Calculated properties

Bi2Hg (P6/mmm); revTPSS; cell volume (3 atoms) 87.14 Å³; volume per atom 29.05 Å³
Ca2Pt2Ag (Immm); r2SCAN; volume of the conventional unit cell 215.7 Å³; number of atoms in the cell 10
MnOsPtGa (R3m); PET-OMat-S (machine-learned potential); volume of the unit cell (hexagonal axes) 172.3 Å³; number of formula units Z 3; volume per atom 14.36 Å³
As4NiPt (P2_1/c); r2SCAN; conventional cell volume (12 atoms) 204.4 Å³; volume per atom 17.03 Å³